Simulation summary

phonons alone in r²SCAN, at 300 K predicts that ScCuH in P4/nmm has an electron mean free path λ at 300 K (r2SCAN) of 8.3 nm.